## beta-niobium hemicarbide (Nb2C) (P-31m)
PBEsol+DMFT results
Sommerfeld coefficient: 2.649 mJ/(mol K²)
expt.: Nb2C (orthorhombic): Sommerfeld coefficient = 0.84 mJ/(mol K²) (low-temperature specific heat)

## Ag5Os2Cl12 (P-1)
r2SCAN+rVV10 results
energy above the hull (EAH): 58 meV per atom
cohesive energy: 3.18 eV/atom
N(EF): 0.31 per eV per atom
γ_bare: 13.7 mJ/(mol K²)
mass per unit volume: 4.90 g cm⁻³
spin-orbit-corrected formation energy per atom: -0.610 eV/atom

## intermetallic La6Ag5Sn (Immm)
DFT (r2SCAN) results
energy above the hull (EAH): 38 meV per atom
cohesive energy: 3.79 eV/atom
N(EF): 0.99 per eV per atom
γ_bare: 28.1 mJ/(mol K²)
mass per unit volume: 7.27 g cm⁻³
spin-orbit-corrected formation energy per atom: -0.364 eV/atom

## Hg2Ge2As3P (C2)
r2SCAN+rVV10 results
energy above the hull (EAH): 44 meV per atom
cohesive energy: 2.78 eV/atom
N(EF): 0.002 per eV per atom
γ_bare: 0.032 mJ/(mol K²)
mass per unit volume: 6.86 g cm⁻³
spin-orbit-corrected formation energy per atom: -0.010 eV/atom

## a-Ge17Te9Se74 (at.%)
r2SCAN+rVV10 results
remark: a learned potential made the glass
phonon entropy at 300 K: 5.14 k_B per atom
zero-point energy per atom: 25.9 meV per atom

## β-MgPd3 (Pm-3m)
DFT (r2SCAN) results
S_vib at 50 K: 14.4 J/(mol K)
S_vib at 100 K: 48.0 J/(mol K)
S_vib at 200 K: 102.8 J/(mol K)
S_vib at 298 K: 139.6 J/(mol K)
S_vib at 600 K: 207.6 J/(mol K)
S_vib at 1000 K: 258.0 J/(mol K)

## tantalum aluminum carbide Ta2AlC (R3m)
DFT (r2SCAN) results
energy above the hull (EAH): 17 meV per atom
cohesive energy: 7.36 eV/atom
N(EF): 0.31 per eV per atom
γ_bare: 2.92 mJ/(mol K²)
mass per unit volume: 11.65 g cm⁻³
spin-orbit-corrected formation energy per atom: -0.586 eV/atom
expt.: Ta2AlC (211 MAX phase, P63/mmc): Sommerfeld coefficient = 7.08 mJ/(mol K²) (low-temperature heat capacity); Ta2AlC (P63/mmc): density = 11.46 g/cm³

## WMn2Pt (P4/mmm)
PBEsol+DMFT results
Sommerfeld coefficient: 27.652 mJ/(mol K²)